orthorhombic MgZrCo [Cmcm, #63] was studied in r2SCAN, where its lowest ω_opt(Γ) (< 0 if imaginary) equals 95.14 cm-1. In5As2Sb3 [Immm] was studied in SevenNet-0 (machine-learned potential), where its lowest ω_opt(Γ) (< 0 if imaginary) equals -33.27 cm-1.